* MgTiCu2 (Fm-3m): r2SCAN meta-GGA αV/3 (300 K) 13.25 10⁻⁶/K, macroscopic Grüneisen parameter at 300 K 1.670, constant-pressure heat capacity at 300 K 95.72 J/(mol K), absolute entropy at 298.15 K 126.28 J/(mol K)
* CsCl-type ZnY, at 0.5 GPa: DFT (PBEsol) αV/3 (300 K) 11.76 10⁻⁶/K, macroscopic Grüneisen parameter at 300 K 1.248, constant-pressure heat capacity at 300 K 50.56 J/(mol K), absolute entropy at 298.15 K 83.52 J/(mol K)